Computed values

1. ZrSeS on MoTe2: r²SCAN+rVV10 interlayer binding energy 15.7 meV Å⁻², interlayer distance 3.54 Å, interlayer dipole step 0.198 eV
2. bilayer with WTeS on top of Cu2WS4: r²SCAN+rVV10 interlayer binding energy 14.5 meV Å⁻², interlayer distance 3.23 Å, interlayer dipole step -0.00126 eV
3. bilayer with Bi2Se3 on top of InSe: r²SCAN+rVV10 interlayer binding energy 12.60 meV Å⁻², interlayer distance 3.396 Å
4. bilayer with ZrSe2 on top of MoSeS: r²SCAN+rVV10 interlayer binding energy 15.6 meV Å⁻², interlayer distance 3.41 Å, interlayer dipole step 0.0155 eV
5. bilayer with WSi2N4 on top of Sb2Te2Se: r²SCAN+rVV10 interlayer binding energy 16.31 meV Å⁻², interlayer distance 3.517 Å, interlayer dipole step -0.151 eV
6. bilayer with PtTe2 on top of ZrNI: r²SCAN+rVV10 interlayer binding energy 14.18 meV Å⁻², interlayer distance 3.85 Å, interlayer dipole step 0.124 eV
7. CdPSe3 on WTeSe: r²SCAN+rVV10 interlayer binding energy 15.3 meV Å⁻², interlayer distance 3.53 Å, interlayer dipole step -0.0448 eV
8. bilayer with InSe on top of HfS2: r²SCAN+rVV10 interlayer binding energy 12.75 meV Å⁻², interlayer distance 3.382 Å, interlayer dipole step -0.055 eV